Computed values

[r²SCAN] NiCoO3 (R-3, rhombohedral): atomic volume = 8.7 Å³ per atom
[rVV10] TaTiMoS6 (P3m1): atomic volume = 19.3 Å³ per atom
[r²SCAN] SrAg8Zn4 (I4/mmm, tetragonal): atomic volume = 17.8 Å³ per atom
[r²SCAN] SrLa2Cu2O7 (I4mm): atomic volume = 12.4 Å³ per atom